Calculated properties

potassium tin oxide (K2SnO2) in P-1 by r²SCAN+rVV10 => volume of the unit cell (Z = 4) 424.0 Å³
molybdenum palladium silicide (MoPd3Si5) in P3m1 by mBEEF => unit cell volume 142.3 Å³, number of formula units Z 1
Cu4(SO4)Se in I-4 by r²SCAN+rVV10 => unit-cell volume (20 atoms) 297.2 Å³, volume per atom 14.86 Å³
PbBi2Se4 in R-3m by rev-vdW-DF2 => unit cell volume (hexagonal axes, Z = 3) 611.1 Å³
Al1 Ca2 Ga3 La2 Si4 in Cm by PET-OMAD-S (machine-learned potential) => unit cell volume 520.4 Å³, number of formula units Z 2
titanium chromium silicide (TiCr2Si6) in C222 by SevenNet-l3i5 (machine-learned potential) => unit cell volume (18 atoms) 228.7 Å³, volume per atom 12.70 Å³
Sc2OSe2 in C2/m by r2SCAN => cell volume (20 atoms) 405.6 Å³, volume per atom 20.28 Å³
silver mercury tin selenide (Ag2HgSnSe4) in I-42m by PET-MAD-S 1.6 (machine-learned potential) => unit cell volume 451.5 Å³, number of formula units Z 2
defect chalcopyrite ZnGa2Se4 by LDA => unit cell volume 318.7 Å³, number of atoms in the cell 14, volume per atom 22.76 Å³
Mn1 S1 Te1 in P-6m2 by rev-vdW-DF2 => volume of the conventional unit cell (Z = 2) 116.1 Å³
NHCl in Cm by r²SCAN+rVV10 => unit cell volume (Z = 8) 412.6 Å³
aluminum phosphide (AlP3) in Im-3 by r2SCAN => cell volume 582.1 Å³, number of formula units Z 8, volume per atom 18.19 Å³
Hf-Mo compound HfMo2 in Fd-3m by MACE-MPA-0 (machine-learned potential) => unit-cell volume (24 atoms) 430.1 Å³
Ir-Rh compound Ir2Rh in I4_1/amd by PBEsol => unit cell volume 332.5 Å³, number of atoms in the cell 24, volume per atom 13.86 Å³
HfIrZn2 in Fm-3m by r2SCAN => unit-cell volume 239.2 Å³, number of atoms in the cell 16
Lu-Cu-Al compound Lu2CuAl3 in Cm by r2SCAN => unit cell volume 228.2 Å³, number of atoms in the cell 12, volume per atom 19.01 Å³
magnesium zinc selenide (MgZn2Se3) in Imm2 by r2SCAN => volume of the conventional unit cell 286.3 Å³, number of atoms in the cell 12
strontium palladium gallium phosphide (Sr2Pd6GaP) in R-3m by r2SCAN => volume of the unit cell (hexagonal axes, 30 atoms) 609.9 Å³
Mn-Fe-Co compound Mn3Fe2Co2 in R3m by r2SCAN => unit cell volume (hexagonal axes) 212.7 Å³, number of formula units Z 3, volume per atom 10.13 Å³
iron oxide (Fe5O8) in C2/m by MACE-MPA-0 (machine-learned potential) => unit cell volume (26 atoms) 288.9 Å³
Au3 P1 S4 in Pmn2_1 by PBEsol (remark: doubtful: it relaxed to a cell whose proportions differ from the given one's by over 8%) => cell volume 355.0 Å³, number of formula units Z 2
Sr-Ni-Cu compound Sr2NiCu in P6_3/mmc by WC => conventional cell volume 224.1 Å³, number of formula units Z 2
magnesium scandium tungsten telluride (MgSc2WTe6) in P1 by r²SCAN+rVV10 => cell volume V 2302 Å³, number of atoms in the cell 80
Ti-Mo-Ru compound Ti2MoRu in Fm-3m by r2SCAN => unit cell volume (Z = 4) 240.5 Å³, volume per atom 15.03 Å³